Computed values

| Compound | Symmetry | System | Theory | Remark | Result |
|---|---|---|---|---|---|
| rutile GeO2 | P42/mnm | electrons | PBEsol on HSE06 bands | - | drift mobility at 300 K (a) 360 cm²/(V s); drift mobility at 300 K (c) 500 cm²/(V s) |
| CoCu2LaBa2O7 | Pmmm, no. 47 | - | r2SCAN+U | - | energy above hull 21 meV/atom; density 6.55 g/cm³ |
| Mo6LuSe8 | R-3, no. 148 | - | r2SCAN | - | interband ε2 (0.5 eV) 8.6; interband ε2 (0.75 eV) 3.9; interband ε2 (1 eV) 2.3; interband ε2 (1.25 eV) 2.2; interband ε2 (1.5 eV) 6.3; interband ε2 (2 eV) 13 |
| ordered MgSe0.5S0.5 | R-3m, no. 166 | - | r2SCAN+rVV10 | - | net moment 0.00 μB per atom |
| Cs2Rb2OI2 | I4/mmm | - | HSE06 | - | calculated least direct gap 2.36 eV; calculated band gap with spin-orbit coupling 2.36 eV; calculated least direct gap with spin-orbit coupling 2.36 eV |
| ordered Hg0.5Zn0.5Se | Pna2_1, no. 33 | Li atom occupying a Zn lattice site (Li_Zn) | DD-RSH-CAM | - | transition level above valence band (+1/0) 0.01 eV; transition level below conduction band (+1/0) 1.44 eV; transition level above valence band (0/-1) 0.05 eV; transition level below conduction band (0/-1) 1.41 eV |
| BiZnCsF6 | P312, no. 149 | biaxial ε_∥ = -1.5%, (10-10) plane | r2SCAN | - | lowest optical phonon at the zone centre (negative if imaginary) -59.82 cm⁻¹; mean electronic relative permittivity 2.226; long-wavelength refractive index (mean over directions) 1.492 |
| Li3In2 | R-3m | - | r2SCAN | - | resistivity times mean free path along worst axis 22.0 ×10⁻¹⁶ Ω m² |
| PuHgCuO5 | C2/c, no. 15 | - | r2SCAN | - | mean electron mass 3.20 electron masses |
| BiAgNa2S4 | I-4, no. 82 | - | PBE0 | - | calculated band gap 1.97 eV |
| Ag2Mg3F8 | C2/m | - | r2SCAN | - | mean phonon frequency (Ag) 84 cm-1; mean phonon frequency (Mg) 347 cm-1; mean phonon frequency (F) 290 cm-1 |
| B2 PdCa | - | - | r2SCAN | - | elastic constant (C11) 84.1 GPa; elastic constant (C12) 49.8 GPa; elastic constant (C44) 27.4 GPa |
| amorphous HfO2 | - | Ag in an interstitial position (Ag_i) | HSE06 | this method failed its lab check; a learned potential made the glass | standard deviation over sites of the transition level above valence band (+2/+1) 0.19 eV; standard deviation over sites of the transition level above valence band (+1/0) 0.22 eV; standard deviation over sites of the transition level above valence band (0/-1) 0.30 eV; standard deviation over sites of the transition level above valence band (+1/-1) 0.25 eV |
| La2LiCsS4 | Cmcm, no. 63 | - | r2SCAN+rVV10 | - | field gradient Vzz (Cs) -3.92 ×10²¹ V/m²; field gradient's asymmetry (Cs) 0.56; quadrupole coupling size (Cs) 0.325 MHz; highest NQR line (Cs) 0.067 MHz; field gradient Vzz (Li) -0.07 ×10²¹ V/m²; field gradient's asymmetry (Li) 0.57 |
| InFe4Zr | F-43m, no. 216 | - | r2SCAN | - | site moments (Zr) -0.69 μB; site moments (Fe) 2.61 μB; site moments (In) -0.09 μB |
| BaSrAu10 | Pmmm | - | r2SCAN | - | electrons per atom (filled shells, Ba 5p) 6.0; band centre from the Fermi level (filled shells, Ba 5p) -13.96 eV; electrons per atom (filled shells, Au 5d) 9.8; band centre from the Fermi level (filled shells, Au 5d) -4.61 eV |
| AlIrLa | Pnma, no. 62 | - | r2SCAN | - | volume 20.9 Å³ per atom |
| CaVP2O7 | P-1 | at 600 K | r2SCAN+U | - | frequency below which heat is carried (50%) 76 cm-1; frequency below which heat is carried (90%) 319 cm-1 |
| GaRuCa2 | R3m, no. 160 | - | r2SCAN+rVV10 | - | field gradient Vzz (Ga) 11.8 ×10²¹ V/m²; field gradient's asymmetry (Ga) 0.00 |
| wurtz-stannite SnCdCu2S4 | - | Dy atom occupying a Cd lattice site (Dy_Cd) | HSE06 | 4f levels left out | transition level above valence band (+1/0) 1.12 eV; transition level below conduction band (+1/0) 0.01 eV |
| stannite SnCdAg2Se4 | - | - | SevenNet-l3i5 (machine-learned potential) | - | lowest optical phonon at the zone centre (negative if imaginary) 31.64 cm⁻¹ |
| AuCu2SbSe4 | I-42m, no. 121 | - | HISS | - | highest zone-centre vibration of the computed cell 253.4 cm⁻¹ |
| TiZrMgO5 | Cmc2_1, no. 36 | - | r2SCAN | - | lattice constant a 3.872 Å; lattice constant b 10.06 Å; lattice constant c 10.19 Å; density 4.073 g/cm³; mean distance to the nearest neighbour 1.946 Å; shortest distance from Ti to its first shell of neighbours 1.806 Å |
| LaTi0.75Rh0.25O3 | Pnma, no. 62 | random alloy | HSE06 | - | calculated band gap 1.59 eV |